Compound & Symmetry & Functional & Film's extinction coefficient k at 365 nm & Film's refractive index n at 365 nm \\
\hline
RbPbAsO4 & Pnma & r2SCAN+rVV10 with the gap of HSE06, with independent particles & 0.00 & 2.00 \\
Hg4In3 & P-1 & r2SCAN, with independent particles & 3.30 & 0.80 \\
Ga$_{9}$Ir$_{3}$Sc$_{2}$ & No. 63 & r2SCAN, with independent particles & 2.87 & 3.09 \\
Ru$_{2}$TaSc & No. 225 & r2SCAN, with independent particles & 2.96 & 3.74 \\
CaBa$_{2}$O$_{3}$ & No. 164 & r2SCAN with the gap of HSE06, with independent particles & 0.00 & 2.06 \\
Pd4Cu & I4/mmm & r2SCAN, with independent particles & 2.79 & 1.49 \\
Rh$_{2}$Sr & No. 227 & r2SCAN, with independent particles & 2.43 & 1.85 \\
Sn$_{4}$FeMn & No. 97 & r2SCAN, with independent particles & 3.98 & 2.53 \\
MoNbTe$_{4}$ & No. 187 & r2SCAN, with independent particles & 2.01 & 3.76 \\
ZnHgMg$_{2}$S$_{4}$ & No. 121 & r2SCAN with the gap of HSE06, with independent particles & 0.21 & 2.65 \\